| Compound | Symmetry | Theory | Remark | Result |
|---|---|---|---|---|
| In$_{2}$PBi | P3m1, #156 | DFT-r2SCAN | - | unit cell volume (Z = 2) 253.8 Å³; volume per atom 31.73 Å³ |
| Ac$_{4}$As$_{3}$S | Cmmm, #65 | DFT-r2SCAN | - | unit cell volume (16 atoms) 514.1 Å³ |
| CuZrF$_{6}$ (copper(II) hexafluorozirconate) | I4/m, #87 | SevenNet-l3i5 (machine-learned potential) | doubtful: this method may have relaxed the cell to another structure than the given one | unit cell volume (16 atoms) 269.1 Å³ |
| Ta$_{2}$Nb$_{5}$ | I4/mmm, #139 | PET-MAD-S 1.6 (machine-learned potential) | - | unit cell volume (14 atoms) 254.9 Å³ |
| CuCdSe2 | R3m | PET-OMat-S (machine-learned potential) | - | unit cell volume (hexagonal axes, 12 atoms) 298.3 Å³ |
| Hg$_{2}$Zn$_{3}$S$_{3}$Te$_{2}$ | R3m, #160 | r2SCAN+rVV10 | - | unit cell volume (hexagonal axes, 30 atoms) 757.7 Å³; volume per atom 25.26 Å³ |
| perovskite potassium copper fluoride | I4/mcm, #140 | PBE0 | - | unit cell volume (Z = 4) 276.2 Å³; volume per atom 13.81 Å³ |
| La$_{7}$Ni$_{8}$InO$_{16}$(O$_{2}$)$_{8}$ | P1, #1 | r2SCAN+U | - | unit cell volume 610.6 Å³; number of formula units Z 1 |
| Zr$_{4}$Bi$_{3}$AsSe$_{4}$ | Cm, #8 | PET-OMAD-S (machine-learned potential) | - | unit cell volume 552.5 Å³; number of formula units Z 2 |
| Mo$_{3}$Tc$_{2}$ | R-3m, #166 | r2SCAN+rVV10 | - | unit cell volume (hexagonal axes) 225.3 Å³; number of formula units Z 3 |
| FeRuO$_{4}$ | P2$_{1}$/c, #14 | DFT-r2SCAN | - | unit cell volume (Z = 2) 124.2 Å³ |
| CdHg$_{3}$S$_{4}$ | R3m, #160 | DFT-r2SCAN | - | unit cell volume (hexagonal axes) 623.7 Å³; number of formula units Z 3; volume per atom 25.99 Å³ |